{"formula": "KAu3Sn2", "sg": "Cmcm", "xc": "r²SCAN", "net magnetic moment μ [μ_B/atom]": 0.00}
{"formula": "Pt2InBi", "sg": "P-6m2, #187", "xc": "r²SCAN", "net magnetic moment μ [μ_B/atom]": 0.00}